| Compound | Space group | Method | Small-sphere absorption in water over the 400–700 nm range [μm²/μm³] | Small-sphere absorption in water over the 700–1350 nm range [μm²/μm³] |
|---|---|---|---|---|
| IrLa4S3 | I4/mmm | r2SCAN+rVV10 | 14 | 14 |
| ScCuRbSe3 | Cmcm | r2SCAN+rVV10 | 6.3 | 16 |
| Al6AgCu5 | P2/m | r2SCAN meta-GGA | 7.7 | 3.0 |
| Co2SrSi | R-3m | r2SCAN meta-GGA | 20 | 6.0 |
| InV2 | I4/mmm | r2SCAN meta-GGA | 8.9 | 2.5 |
| Y4ScAl5 | P4/mmm | r2SCAN meta-GGA | 13 | 3.1 |
| Pd5Hf3 | P4/mmm | r2SCAN meta-GGA | 13 | 9.8 |
| Ir3Ni | I4/mmm | r2SCAN meta-GGA | 7.9 | 1.9 |
| Cu2Pt2La3Si4 | Immm | r2SCAN meta-GGA | 19 | 8.1 |
| Sc2YO4 | Cmcm | r2SCAN meta-GGA | 17 | 22 |
| AuCaBa2O6 | Fm-3m | r2SCAN meta-GGA | 1.2 | 5.2 |
| Ga5In2Mg4 | P2/m | r2SCAN meta-GGA | 8.0 | 1.1 |
| Al3Ag7 | C2/m | r2SCAN meta-GGA | 18 | 3.0 |
| Al2InMg8 | Imm2 | r2SCAN meta-GGA | 6.2 | 2.2 |
| Bi2Hf4SbP | P-3m1 | r2SCAN meta-GGA | 13 | 5.5 |
| In2Pd6Sb | P-62m | r2SCAN meta-GGA | 21 | 6.1 |